First-principles data

We ran PET-OMAD-S (machine-learned potential) on MnP-type PdGe (space group Pnma) and found that its volume of the unit cell (8 atoms) is 126.5 Å³ and its volume per atom is 15.81 Å³.

When Sn2Cd3Te5 (space group R-3m) is calculated with DFT-PBEsol, the volume of the unit cell (hexagonal axes) is 856.9 Å³ and the number of atoms in the cell is 30.

When La2SnSe4 (space group C2/m) is calculated with r2SCAN+rVV10, the volume of the unit cell is 449.1 Å³, the number of formula units Z is 2 and the volume per atom is 32.08 Å³.

We ran HISS on SrLaPt4 (space group C2/m) and found that its volume of the unit cell is 278.6 Å³ and its number of atoms in the cell is 12.

When MgCd2Se2Te (space group Cmc21) is calculated with DFT-PBEsol, the volume of the unit cell is 704.0 Å³ and the number of atoms in the cell is 24.

We ran optPBE-vdW on UCu2 (space group Cmcm) (remark: doubtful: the cell isn't fully relaxed) and found that its volume of the unit cell (12 atoms) is 205.6 Å³ and its volume per atom is 17.14 Å³.

When Mo3GaC2 (space group P63/mmc) is calculated with PET-OMat-S (machine-learned potential), the volume of the unit cell (12 atoms) is 149.4 Å³.

When Cu2CoSnS4 (space group I-42m) is calculated with LAK, the volume of the unit cell is 328.5 Å³, the number of formula units Z is 2 and the volume per atom is 20.53 Å³.

When SrSn4 (space group Cmcm) is calculated with DFT-r2SCAN, the volume of the unit cell (20 atoms) is 581.0 Å³.

We ran SevenNet-l3i5 (machine-learned potential) on MgSiN2 (space group P3m1) and found that its volume of the unit cell is 44.85 Å³, its number of formula units Z is 1 and its volume per atom is 11.21 Å³.

We ran DFT-r2SCAN on ordered In0.25Al0.75N (space group Cm) and found that its volume of the unit cell (16 atoms) is 185.6 Å³.

When SrCdP4O12 (space group P21/c) is calculated with DFT-r2SCAN, the volume of the unit cell (Z = 4) is 954.0 Å³.

We ran DFT-PBEsol on HgZnS2 (space group Cm) and found that its volume of the unit cell is 353.7 Å³, its number of formula units Z is 4 and its volume per atom is 22.11 Å³.

We ran DFT-r2SCAN on ScAgO2 (space group P63/mmc) and found that its volume of the unit cell is 111.0 Å³, its number of atoms in the cell is 8 and its volume per atom is 13.87 Å³.

We ran DFT-r2SCAN on spinel Co3S4 and found that its volume of the unit cell (Z = 8) is 842.8 Å³ and its volume per atom is 15.05 Å³.

When Hf3TlB5 (space group P-6m2) is calculated with DFT-r2SCAN, the volume of the unit cell is 218.7 Å³ and the number of formula units Z is 2.

When La2CrH6 (space group Fm-3m) is calculated with DFT-r2SCAN, the volume of the unit cell (36 atoms) is 407.5 Å³ and the volume per atom is 11.32 Å³.

When Zn3Ga2Se6 (space group C2) is calculated with r2SCAN+rVV10, the volume of the unit cell is 511.5 Å³ and the number of atoms in the cell is 22.

We ran DFT-PBEsol on Hf4NbVGe4 (space group P4/m) and found that its volume of the unit cell (10 atoms) is 172.6 Å³.

When Ce2Co2SiGeH2 (space group P4mm) is calculated with SevenNet-l3i5 (machine-learned potential), the volume of the unit cell is 117.8 Å³ and the number of atoms in the cell is 8.

We ran SevenNet-0 (machine-learned potential) on AgAuS (space group Cmcm) and found that its volume of the unit cell (12 atoms) is 265.4 Å³ and its volume per atom is 22.12 Å³.

We ran DFT-r2SCAN on MgAuScO3 (space group P21/m) and found that its volume of the unit cell is 146.6 Å³, its number of formula units Z is 2 and its volume per atom is 12.22 Å³.

We ran PET-MAD-S 1.6 (machine-learned potential) on monoclinic As2Te3 and found that its volume of the unit cell is 624.4 Å³, its number of atoms in the cell is 20 and its volume per atom is 31.22 Å³.

When Na2SbNO6 (space group R32) is calculated with DFT-PBEsol, the volume of the unit cell (hexagonal axes, 30 atoms) is 433.0 Å³.